Simulation summary

potassium orthostannate in P-1, biaxially strained by -0.5% in the (001) plane | PBEsol | theoretical band gap E_g 2.44 eV
lutetium platinum telluride (LuPt₂Te₆) in P-3m1 | rev-vdW-DF2 | E_f -0.60 eV atom⁻¹
intermetallic MgTaIrPt in Cm | r²SCAN | E_f -0.57 eV atom⁻¹
chromium aluminum carbide MAX phase | r²SCAN | net spin moment 0.00 μB per atom
Be5(BF4)2F8 in P-4 | r²SCAN | E_f -3.30 eV atom⁻¹
Sc2(SO3)(SO4)2 in P-1 | r²SCAN | E_f -2.21 eV atom⁻¹
Zr₄BSe₃ in R3m | isotropic Eliashberg theory in PBEsol | superconducting T_c within the isotropic approximation to Eliashberg theory 0.2 K
B2 TiRu in Pm-3m, +2% biaxial strain in the (110) plane | PBE (remark: without LO-TO splitting) | maximum zone-center phonon frequency (no LO-TO splitting) 214 cm⁻¹
Sb₂SeTe₂ in R3m, isolated sheet, 1-layer | PBE+D3(BJ) | energy of cleavage 0.48 J/m²
niobium dioxyfluoride in Pmma | r²SCAN | net spin moment 0.00 μB per atom
SrCo2O3 in Cmc21 | r2SCAN+U | D_calc 4.92 g/cm3
TiAgIr2 in P4/mmm | PBEsol | E_f -0.30 eV atom⁻¹
GaAlSiO4 in Pna21 | HSE06 | theoretical band gap E_g 3.79 eV
intermetallic CeRuSn in C2/m | r²SCAN | D_calc 8.71 g/cm3 | formation energy ΔE_cp relative to the most competing phases -143 meV per atom | E_coh 5.21 eV atom⁻¹ | DOS(E_F) 0.60 per eV per atom
Zn₂(HCO₂)₃(OH) in P1 | r²SCAN | E_f -1.08 eV atom⁻¹
NaLi₂BN₂ in P-42₁m | r²SCAN | E_f -0.84 eV atom⁻¹